Calculated properties

* Br4Cl2Cs2Rh (I4/mmm): DFT (r2SCAN) (remark: another spin order may be lower) total spin moment 1.00 μB per formula unit
* Bi6O12Sn (R-3): DFT (r2SCAN) total magnetic moment 1.87 μB per formula unit